Computed values

v2-sregTM gives Rb replacing Sr in Sr$_{2}$TiTaO$_{6}$ (space group Fm$\bar{3}$m) (1/8 substitution) an average DOS within approximately ±0.4 eV of the Fermi level of 0.188 states/eV per atom.
r2SCAN gives gamma′-Ni$_{3}$Al an E$_{form}$ of -0.4 eV/atom. When it is measured, the formation enthalpy is -0.3907 eV/atom (298 K).
r2SCAN gives KSn$_{2}$(AsO$_{4}$)$_{3}$ (space group R$\bar{3}$c) a B/G of 3.09, a longitudinal wave speed c$_{L}$ of 5.86 km s⁻¹, a transverse elastic wave velocity v$_{t}$ of 2.79 km s⁻¹, a Debye sound velocity v$_{D}$ of 3.14 km s⁻¹, a θ$_{D}$ of 376 K and a minimum lattice thermal conductivity of 1.0 W m⁻¹ K⁻¹.
r2SCAN gives Fe$_{2}$MnAl (space group Immm) an electric field gradient V$_{zz}$ at Fe of -3.18 ×10²¹ V/m², a η$_{Q}$(Fe) of 0.70, an electric field gradient V$_{zz}$ at Mn of -2.62 ×10²¹ V/m², a η$_{Q}$(Mn) of 0.92, a Mn quadrupolar coupling magnitude of 20.9 MHz and a highest Mn NQR frequency of 5.60 MHz.